Formula; Symmetry; Method; Energy above the hull (EAH) [meV per atom]; Cohesive energy [eV atom⁻¹]; Density of states at the Fermi energy [per eV per atom]; Bare electronic specific heat coefficient γ [mJ/(mol K²)]; Mass density [g/cc]; DFT+SOC formation energy [eV atom⁻¹]
Bi₄Pt₂Ba₃; C2/m; r2SCAN+rVV10; 39; 4.07; 0.24; 5.13; 9.08; -0.802
Ni₂Sc₇Te₂; Imm2; r2SCAN meta-GGA; 5; 4.51; 0.74; 19.2; 4.82; -0.688